Computed values

The 121Sb Mössbauer spectrum of Sc₄AuC₂Sb [P6̄m2] was studied in r2SCAN meta-GGA, where its chemical isomer shift of antimony with respect to InSb equals -0.71 mm/s, its e²qQ for Sb equals 15.34 mm/s, its principal EFG component Vzz at the Sb site equals -35.0 ×10²¹ V/m² and its ηQ(Sb) equals 0.00.
The 121Sb Mössbauer spectrum of C₈H₁₆Cl₃N₄S₂Sb [P1̄] was studied in r2SCAN+rVV10, where its chemical isomer shift of antimony with respect to InSb equals -7.03 mm/s, its e²qQ for Sb equals 8.66 mm/s, its principal EFG component Vzz at the Sb site equals -19.8 ×10²¹ V/m² and its ηQ(Sb) equals 0.58.
Within r2SCAN+rVV10, the 121Sb Mössbauer spectrum of SbAs [R3m] is found to have a chemical isomer shift of antimony with respect to InSb of -3.36 mm/s, an e²qQ for Sb of 4.11 mm/s, a principal EFG component Vzz at the Sb site of -9.37 ×10²¹ V/m² and a ηQ(Sb) of 0.00.
Within r2SCAN+rVV10, the 121Sb Mössbauer spectrum of Ba₄GaSb₄ [P4₂/nmc] is found to have a chemical isomer shift of antimony with respect to InSb of 0.53 mm/s, an e²qQ for Sb of -10.19 mm/s, a principal EFG component Vzz at the Sb site of 23.2 ×10²¹ V/m² and a ηQ(Sb) of 0.21.
Within r2SCAN meta-GGA, the 121Sb Mössbauer spectrum of AgSb [C2/m] is found to have a chemical isomer shift of antimony with respect to InSb of -2.06 mm/s, an e²qQ for Sb of 5.84 mm/s, a principal EFG component Vzz at the Sb site of -13.3 ×10²¹ V/m² and a ηQ(Sb) of 0.23.
The 121Sb Mössbauer spectrum of Ca₃SbP [Pnma] was studied in r2SCAN+rVV10, where its chemical isomer shift of antimony with respect to InSb equals 1.33 mm/s, its e²qQ for Sb equals 2.08 mm/s, its principal EFG component Vzz at the Sb site equals -4.73 ×10²¹ V/m² and its ηQ(Sb) equals 0.27.
The 121Sb Mössbauer spectrum of BaSb₂F₁₂ [P1̄] was studied in r2SCAN+rVV10, where its chemical isomer shift of antimony with respect to InSb equals 9.85 mm/s, its e²qQ for Sb equals -1.28 mm/s, its principal EFG component Vzz at the Sb site equals 2.92 ×10²¹ V/m² and its ηQ(Sb) equals 0.87.
Within r2SCAN meta-GGA, the 121Sb Mössbauer spectrum of Pd₇InSb₂P₂ [I4/mmm] is found to have a chemical isomer shift of antimony with respect to InSb of -1.75 mm/s, an e²qQ for Sb of 3.80 mm/s, a principal EFG component Vzz at the Sb site of -8.66 ×10²¹ V/m² and a ηQ(Sb) of 0.00.
Within r2SCAN+rVV10, the 121Sb Mössbauer spectrum of Sr₃Sb [Pnma] is found to have a chemical isomer shift of antimony with respect to InSb of 1.06 mm/s, an e²qQ for Sb of 3.53 mm/s, a principal EFG component Vzz at the Sb site of -8.06 ×10²¹ V/m² and a ηQ(Sb) of 0.03.
Within r2SCAN+rVV10, the 121Sb Mössbauer spectrum of Y2Sc3Sb2 [C2/m] is found to have a chemical isomer shift of antimony with respect to InSb of 1.84 mm/s, an e²qQ for Sb of -3.27 mm/s and a ηQ(Sb) of 0.93.